Computed values

SrAu2Sn [#194]; r²SCAN; energy width ΔE of the hyperbolic window 0.26 eV; absorptive part ε_2 of the interband dielectric function averaged from 800 to 2500 nm 26
LaCo2Si [#194]; r²SCAN; energy width ΔE of the hyperbolic window 0.00 eV; absorptive part ε_2 of the interband dielectric function averaged from 800 to 2500 nm 28
IrAuZn2 [#139]; r²SCAN; energy width ΔE of the hyperbolic window 0.00 eV; absorptive part ε_2 of the interband dielectric function averaged from 800 to 2500 nm 20
SrCa2Rh [#63]; r²SCAN; energy width ΔE of the hyperbolic window 0.00 eV; absorptive part ε_2 of the interband dielectric function averaged from 800 to 2500 nm 26
Ca2In3Si2 [#12]; r²SCAN; energy width ΔE of the hyperbolic window 0.00 eV; absorptive part ε_2 of the interband dielectric function averaged from 800 to 2500 nm 39
Y2Mg3Ag2 [#12]; r²SCAN; energy width ΔE of the hyperbolic window 0.00 eV; absorptive part ε_2 of the interband dielectric function averaged from 800 to 2500 nm 41
Zr6C2O [Pnnm]; r²SCAN; energy width ΔE of the hyperbolic window 0.00 eV; absorptive part ε_2 of the interband dielectric function averaged from 800 to 2500 nm 35
Y3Pt2Si4 [#12]; r²SCAN; energy width ΔE of the hyperbolic window 0.00 eV; absorptive part ε_2 of the interband dielectric function averaged from 800 to 2500 nm 31
PdCu3Ga3 [#176]; r²SCAN; energy width ΔE of the hyperbolic window 0.00 eV; absorptive part ε_2 of the interband dielectric function averaged from 800 to 2500 nm 32
BaPtCd2 [#63]; r²SCAN; energy width ΔE of the hyperbolic window 0.00 eV; absorptive part ε_2 of the interband dielectric function averaged from 800 to 2500 nm 29
Ba2MgPt4Zn3 [#115]; r²SCAN; energy width ΔE of the hyperbolic window 0.00 eV; absorptive part ε_2 of the interband dielectric function averaged from 800 to 2500 nm 35
La3AlC3 [#51]; r²SCAN+rVV10; energy width ΔE of the hyperbolic window 0.00 eV; absorptive part ε_2 of the interband dielectric function averaged from 800 to 2500 nm 18
Ni4PdAl5 [#123]; r²SCAN; energy width ΔE of the hyperbolic window 0.00 eV; absorptive part ε_2 of the interband dielectric function averaged from 800 to 2500 nm 6.3
CaLa2Cu2 [#127]; r²SCAN; energy width ΔE of the hyperbolic window 0.00 eV; absorptive part ε_2 of the interband dielectric function averaged from 800 to 2500 nm 40
Sr7Au3 [#186]; r²SCAN; energy width ΔE of the hyperbolic window 0.00 eV; absorptive part ε_2 of the interband dielectric function averaged from 800 to 2500 nm 33
Ca4Ir2Zn3 [C2/m]; r²SCAN; energy width ΔE of the hyperbolic window 0.00 eV; absorptive part ε_2 of the interband dielectric function averaged from 800 to 2500 nm 33